crystal; symmetry; functional; result
Ba6Au3F; Cmc2_1, no. 36; r2SCAN; volume of the unit cell (40 atoms) 1589 Å³
tetragonal hafnium dioxide; -; PET-MAD-S 1.6+D3(BJ) (machine-learned potential); "volume of the unit cell (6 atoms) 66.14 Å³; volume per atom 11.02 Å³"
CuHgGe2P3As; P1, no. 1; PBEsol; volume of the unit cell (8 atoms) 166.8 Å³
Y3SbO7; Cmcm, no. 63; r2SCAN; "volume of the unit cell 582.1 Å³; number of atoms in the cell 44"